| Crystal | Space group | Method | Remark | Result |
|---|---|---|---|---|
| Na3CrNp2S6 | C2/m | r2SCAN shifted to the HSE06 gap | - | theoretical onset–gap separation (E_onset − E_gap) 0.27 eV; threshold energy for direct absorption of 10 per micrometer 1.26 eV; absorption coefficient at 589 nm from direct transitions 9.4 per μm; η_max of an ideal 0.5 μm thick solar cell (direct transitions only) 23.7 % |
| HfVO4 | I41md | r2SCAN+U shifted to the HSE06 gap | - | theoretical onset–gap separation (E_onset − E_gap) 0.14 eV; threshold energy for direct absorption of 10 per micrometer 3.97 eV; absorption coefficient at 589 nm from direct transitions 0.00 per μm; η_max of an ideal 0.5 μm thick solar cell (direct transitions only) 10.2 % |
| PdV3O9 | C2/c | r2SCAN shifted to the HSE06 gap | - | theoretical onset–gap separation (E_onset − E_gap) 0.10 eV; threshold energy for direct absorption of 10 per micrometer 2.06 eV; absorption coefficient at 589 nm from direct transitions 17 per μm; η_max of an ideal 0.5 μm thick solar cell (direct transitions only) 27.1 % |
| Cs2NbBr5Cl | I4mm | r2SCAN+rVV10 shifted to the HSE06 gap | - | theoretical onset–gap separation (E_onset − E_gap) 0.23 eV; threshold energy for direct absorption of 10 per micrometer 3.00 eV; absorption coefficient at 589 nm from direct transitions 0.094 per μm; η_max of an ideal 0.5 μm thick solar cell (direct transitions only) 5.0 % |
| K3P11 | Pbcn | r2SCAN+rVV10 shifted to the HSE06 gap | - | theoretical onset–gap separation (E_onset − E_gap) 0.21 eV; threshold energy for direct absorption of 10 per micrometer 3.36 eV; absorption coefficient at 589 nm from direct transitions 0.00 per μm; η_max of an ideal 0.5 μm thick solar cell (direct transitions only) 7.3 % |
| silver antimony selenide (AgSbSe2) | C2/c | r2SCAN+rVV10 shifted to the HSE06 gap | - | theoretical onset–gap separation (E_onset − E_gap) 0.26 eV; threshold energy for direct absorption of 10 per micrometer 2.04 eV; absorption coefficient at 589 nm from direct transitions 14 per μm; η_max of an ideal 0.5 μm thick solar cell (direct transitions only) 23.9 % |
| RuPSe | P21/c | r2SCAN shifted to the HSE06 gap | - | theoretical onset–gap separation (E_onset − E_gap) 0.74 eV; threshold energy for direct absorption of 10 per micrometer 1.66 eV; absorption coefficient at 589 nm from direct transitions 18 per μm; η_max of an ideal 0.5 μm thick solar cell (direct transitions only) 13.0 % |
| Ag3RuBr2F6 | C2/m | r2SCAN shifted to the HSE06 gap | - | theoretical onset–gap separation (E_onset − E_gap) 0.15 eV; threshold energy for direct absorption of 10 per micrometer 1.20 eV; absorption coefficient at 589 nm from direct transitions 0.13 per μm; η_max of an ideal 0.5 μm thick solar cell (direct transitions only) 24.5 % |
| TlPbVCl6 | P312 | r2SCAN+U+rVV10 shifted to the HSE06 gap | - | theoretical onset–gap separation (E_onset − E_gap) 0.01 eV; threshold energy for direct absorption of 10 per micrometer 4.58 eV; absorption coefficient at 589 nm from direct transitions 0.00 per μm; η_max of an ideal 0.5 μm thick solar cell (direct transitions only) 11.6 % |
| K3ZrS3 | C2/m | r2SCAN+rVV10 shifted to the HSE06 gap | - | theoretical onset–gap separation (E_onset − E_gap) 0.24 eV; threshold energy for direct absorption of 10 per micrometer 1.50 eV; η_max of an ideal 0.5 μm thick solar cell (direct transitions only) 23.9 % |
| Na3Ni2ScO6 | C2/m | r2SCAN+U shifted to the HSE06 gap | - | theoretical onset–gap separation (E_onset − E_gap) 0.11 eV; threshold energy for direct absorption of 10 per micrometer 2.97 eV; absorption coefficient at 589 nm from direct transitions 0.00 per μm; η_max of an ideal 0.5 μm thick solar cell (direct transitions only) 13.6 % |
| FrCmTe2 | R-3m | r2SCAN+rVV10 shifted to the HSE06 gap | - | theoretical onset–gap separation (E_onset − E_gap) 0.18 eV; threshold energy for direct absorption of 10 per micrometer 2.71 eV; absorption coefficient at 589 nm from direct transitions 0.66 per μm; η_max of an ideal 0.5 μm thick solar cell (direct transitions only) 17.8 % |
| Li2Ga7 | Cm | r2SCAN shifted to the HSE06 gap | - | theoretical onset–gap separation (E_onset − E_gap) 0.59 eV; threshold energy for direct absorption of 10 per micrometer 1.24 eV; absorption coefficient at 589 nm from direct transitions 59 per μm; η_max of an ideal 0.5 μm thick solar cell (direct transitions only) 4.5 % |
| Ti3Br7Cl | Cm | r2SCAN+U+rVV10 shifted to the HSE06 gap | - | theoretical onset–gap separation (E_onset − E_gap) 0.03 eV; threshold energy for direct absorption of 10 per micrometer 1.26 eV; absorption coefficient at 589 nm from direct transitions 0.59 per μm; η_max of an ideal 0.5 μm thick solar cell (direct transitions only) 27.6 % |
| Sr2BiSbS5 | Cmc21 | r2SCAN shifted to the HSE06 gap + spin-orbit coupling | - | theoretical onset–gap separation (E_onset − E_gap) 0.81 eV; threshold energy for direct absorption of 10 per micrometer 1.51 eV; absorption coefficient at 589 nm from direct transitions 14 per μm; η_max of an ideal 0.5 μm thick solar cell (direct transitions only) 2.2 % |
| CoRhTiSe4 | Cm | r2SCAN shifted to the HSE06 gap | - | theoretical onset–gap separation (E_onset − E_gap) 0.16 eV; threshold energy for direct absorption of 10 per micrometer 1.06 eV; absorption coefficient at 589 nm from direct transitions 50 per μm; η_max of an ideal 0.5 μm thick solar cell (direct transitions only) 17.8 % |
| Cu2MnO5 | P-1 | r2SCAN+U shifted to the HSE06 gap | - | theoretical onset–gap separation (E_onset − E_gap) 0.03 eV; threshold energy for direct absorption of 10 per micrometer 1.39 eV; absorption coefficient at 589 nm from direct transitions 40 per μm; η_max of an ideal 0.5 μm thick solar cell (direct transitions only) 32.6 % |
| Ni3Mn2Ti(PO4)6 | P1 | r2SCAN+U shifted to the HSE06 gap | - | theoretical onset–gap separation (E_onset − E_gap) 0.00 eV; threshold energy for direct absorption of 10 per micrometer 1.81 eV; absorption coefficient at 589 nm from direct transitions 16 per μm; η_max of an ideal 0.5 μm thick solar cell (direct transitions only) 33.6 % |
| KAg5F8 | P1 | r2SCAN shifted to the HSE06 gap | - | theoretical onset–gap separation (E_onset − E_gap) 0.06 eV; threshold energy for direct absorption of 10 per micrometer 1.32 eV; η_max of an ideal 0.5 μm thick solar cell (direct transitions only) 31.1 % |
| Li4IrO5 | P-1 | r2SCAN shifted to the HSE06 gap | - | theoretical onset–gap separation (E_onset − E_gap) 0.06 eV; threshold energy for direct absorption of 10 per micrometer 2.26 eV; absorption coefficient at 589 nm from direct transitions 0.00 per μm; η_max of an ideal 0.5 μm thick solar cell (direct transitions only) 18.3 % |
| Na3Tm2SbTe6 | C2/m | r2SCAN+rVV10 shifted to the HSE06 gap | 4f levels left out | theoretical onset–gap separation (E_onset − E_gap) 0.11 eV; threshold energy for direct absorption of 10 per micrometer 2.50 eV; absorption coefficient at 589 nm from direct transitions 0.00 per μm; η_max of an ideal 0.5 μm thick solar cell (direct transitions only) 13.1 % |
| K3Ce2InS6 | C2/m | r2SCAN+rVV10 shifted to the HSE06 gap | - | theoretical onset–gap separation (E_onset − E_gap) 0.03 eV; threshold energy for direct absorption of 10 per micrometer 4.92 eV; absorption coefficient at 589 nm from direct transitions 0.00 per μm; η_max of an ideal 0.5 μm thick solar cell (direct transitions only) 5.2 % |
| Y2Ag3BiS6 | C2/m | r2SCAN shifted to the HSE06 gap + spin-orbit coupling | - | theoretical onset–gap separation (E_onset − E_gap) 0.42 eV; threshold energy for direct absorption of 10 per micrometer 2.19 eV; absorption coefficient at 589 nm from direct transitions 5.1 per μm; η_max of an ideal 0.5 μm thick solar cell (direct transitions only) 17.1 % |
| CsPuSnSe3 | P21/m | r2SCAN+rVV10 shifted to the HSE06 gap | - | theoretical onset–gap separation (E_onset − E_gap) 0.37 eV; threshold energy for direct absorption of 10 per micrometer 2.88 eV; absorption coefficient at 589 nm from direct transitions 4.0 per μm; η_max of an ideal 0.5 μm thick solar cell (direct transitions only) 22.2 % |
| BaAgTeF | P4/nmm | r2SCAN+rVV10 shifted to the HSE06 gap | - | theoretical onset–gap separation (E_onset − E_gap) 0.05 eV; threshold energy for direct absorption of 10 per micrometer 3.38 eV; absorption coefficient at 589 nm from direct transitions 0.00 per μm; η_max of an ideal 0.5 μm thick solar cell (direct transitions only) 10.6 % |
| La3YN4 | P2/c | r2SCAN shifted to the HSE06 gap | - | theoretical onset–gap separation (E_onset − E_gap) 0.02 eV; threshold energy for direct absorption of 10 per micrometer 1.16 eV; absorption coefficient at 589 nm from direct transitions 18 per μm; η_max of an ideal 0.5 μm thick solar cell (direct transitions only) 27.5 % |
| AgNbS4 | P1 | r2SCAN shifted to the HSE06 gap | - | theoretical onset–gap separation (E_onset − E_gap) 0.04 eV; threshold energy for direct absorption of 10 per micrometer 2.08 eV; η_max of an ideal 0.5 μm thick solar cell (direct transitions only) 22.1 % |
| Tl2MnZr2S6 | C2/m | r2SCAN+rVV10 shifted to the HSE06 gap | - | theoretical onset–gap separation (E_onset − E_gap) 0.25 eV; threshold energy for direct absorption of 10 per micrometer 2.31 eV; absorption coefficient at 589 nm from direct transitions 5.3 per μm; η_max of an ideal 0.5 μm thick solar cell (direct transitions only) 20.4 % |
| Y3IrO7 | P21/m | r2SCAN shifted to the HSE06 gap | - | theoretical onset–gap separation (E_onset − E_gap) 0.03 eV; threshold energy for direct absorption of 10 per micrometer 1.83 eV; absorption coefficient at 589 nm from direct transitions 8.1 per μm; η_max of an ideal 0.5 μm thick solar cell (direct transitions only) 26.6 % |
| MgGaAlTe2Se2 | C2 | r2SCAN+rVV10 shifted to the HSE06 gap | - | theoretical onset–gap separation (E_onset − E_gap) 0.35 eV; threshold energy for direct absorption of 10 per micrometer 3.13 eV; absorption coefficient at 589 nm from direct transitions 0.00 per μm; η_max of an ideal 0.5 μm thick solar cell (direct transitions only) 7.9 % |
| Tl3ScS3 | P21/m | r2SCAN+rVV10 shifted to the HSE06 gap | - | theoretical onset–gap separation (E_onset − E_gap) 1.27 eV; threshold energy for direct absorption of 10 per micrometer 2.58 eV; absorption coefficient at 589 nm from direct transitions 0.061 per μm; η_max of an ideal 0.5 μm thick solar cell (direct transitions only) 5.8 % |
| C8H7EuO9S | P-1 | r2SCAN+rVV10 shifted to the HSE06 gap | - | theoretical onset–gap separation (E_onset − E_gap) 0.00 eV; threshold energy for direct absorption of 10 per micrometer 2.75 eV; absorption coefficient at 589 nm from direct transitions 0.00 per μm; η_max of an ideal 0.5 μm thick solar cell (direct transitions only) 8.8 % |